Calculations on tetragonal RbIn₂Sn₂ (I4/mmm) with a learned potential, harmonic, at constant volume, without any electrons' part, on a structure that the potential relaxed and DFT didn't yield a harmonic heat capacity at 298 K by a learned potential of 122.5 J/(mol K).

With PBEsol+DMFT, we obtain for the tetragonal BaRuPF(100) surface (P4/nmm) (10.2 Å film) an electronic specific heat coefficient Cel/T of 2.460 mJ/(mol K²).